Computed values

When the Li interstitial (Li_i) in GaN (optimal growth conditions for forming the defect) is calculated with r2SCAN with HSE06 band edges, the midgap formation energy is 0.82 eV.